First-principles data

[r²SCAN] MgSc2Se4 (R3m, #160): lowest ω_opt(Γ) (< 0 if imaginary) = 47.37 cm-1, ε∞ (isotropic average) = 6.509, polarization-averaged long-wavelength refractive index = 2.551
[rVV10] Sn2GeSSe5 (P3m1), +1.8% shear strain between [11-20] and [1-100]: lowest ω_opt(Γ) (< 0 if imaginary) = 18.45 cm-1
[HSE06+D3(BJ)] Sn3SeS5 (R3), -2.25% uniaxial strain along [11-20]: lowest ω_opt(Γ) (< 0 if imaginary) = 72.01 cm-1
[HSE06] Hg2Zn4S3Se3 (P3m1), +2% uniaxial strain along [0001], other dimensions held: lowest ω_opt(Γ) (< 0 if imaginary) = 24.41 cm-1
[r²SCAN] Cs2F4Sr (I4/mmm, #139), external pressure of 1 GPa: lowest ω_opt(Γ) (< 0 if imaginary) = 38.61 cm-1
[PBEsol] CaGaGeRh2 (I4mm, #107): lowest ω_opt(Γ) (< 0 if imaginary) = 128.3 cm-1, ab-plane electron-phonon resistivity at 300 K = 19.59 micro-ohm cm, e-ph resistivity at 300 K (I ∥ c) = 11.61 micro-ohm cm, electron-phonon interaction constant lambda = 0.275, electronic mean free path at T = 300 K = 9.504 nm
[vdW-DF2] AsNa3Sb2Sr3 (P-62m, #189), external pressure of 1.5 GPa: lowest ω_opt(Γ) (< 0 if imaginary) = 85.22 cm-1
[MACE-MPA-0 (machine-learned potential)] B6Mo2Y (P6/mmm, #191): lowest ω_opt(Γ) (< 0 if imaginary) = 60.50 cm-1
[PET-MAD-S 1.6 (machine-learned potential)] Al4As3Ga2N3 (Cm, #8), ε_[100] = +1.6%, uniaxial (remark: doubtful: this method may have relaxed the cell to another structure than the given one): lowest ω_opt(Γ) (< 0 if imaginary) = 54.52 cm-1
[r²SCAN] Sc2AuCu (Fm-3m): lowest ω_opt(Γ) (< 0 if imaginary) = 57.26 cm-1
[PBEsol] As2LiSb (I-42d, #122): lowest ω_opt(Γ) (< 0 if imaginary) = 20.91 cm-1
[r2SCAN+rVV10] Pb3SeTe5Zn3 (Cm, #8): lowest ω_opt(Γ) (< 0 if imaginary) = 26.33 cm-1
[r²SCAN] MnPd5 (Cmmm, #65): lowest ω_opt(Γ) (< 0 if imaginary) = 119.6 cm-1
[HSE06] Au2BiNa4P (Amm2, #38): lowest ω_opt(Γ) (< 0 if imaginary) = 39.91 cm-1
[r²SCAN] In2Ni (Fm-3m, #225), +2% (001) biaxial strain, out-of-plane dimension fixed: lowest ω_opt(Γ) (< 0 if imaginary) = 124.5 cm-1
[PET-OMat-S (machine-learned potential)] AlCaYZn (P4mm, #99): lowest ω_opt(Γ) (< 0 if imaginary) = 116.4 cm-1